Computed values

[DFT (r2SCAN)] CdPbP2 in P-4m2: cell volume (Z = 1) = 108.3 Å³
[r2SCAN+rVV10] monoclinic TaS3 in P21/m: cell volume (24 atoms) = 449.8 Å³